Compound, Space group, Theory, Other spins edge below the valence band top [eV], Other spins edge above the conduction band bottom [eV]
tetragonal TlPa2S5, No. 140, r2SCAN+rVV10, 0.63, 0.05
monoclinic RbTi2Br6, No. 12, r2SCAN+U+rVV10, 2.07, 1.69
orthorhombic MnV2SbO8, No. 65, r2SCAN+U, 1.07, 1.31
cubic RbEu3F10, No. 225, r²SCAN, 1.27, 3.76
monoclinic Sr2SnMoO6, No. 14, r²SCAN, 2.90, 0.86
Na3PuV2S6, C2/m, r²SCAN, 1.33, 1.34
monoclinic Cs3La2CeTe6, No. 12, r2SCAN+rVV10, 0.79, 0.07
orthorhombic CaLa2NpN4, No. 42, r²SCAN, 0.96, 0.22